DFT results

monoclinic Cu2ZnSiTe2S2 (space group C2, #5) / r2SCAN, static, by perturbation theory / largest static d for like polarisations: 75.39 pm/V / powder-averaged static d: 41.84 pm/V
orthorhombic LiSi2N3 (space group Cmc2_1, #36) / r2SCAN, static, by perturbation theory / largest static d for like polarisations: 1.54 pm/V / powder-averaged static d: 0.977 pm/V